Crystal, Symmetry, Functional, Unit-cell volume [Å³], Number of formula units Z
Li2MgMn3N3, P21/m, r²SCAN, 194.2, 2